At the the study of a defect (r²SCAN, along one configuration coordinate) level, Ca on In's site in bixbyite In2O3 in Ia-3 shows a width of the defect's emission band at half its height, at 300 K of 0.59 eV and a defect's Huang-Rhys factor of 20.1.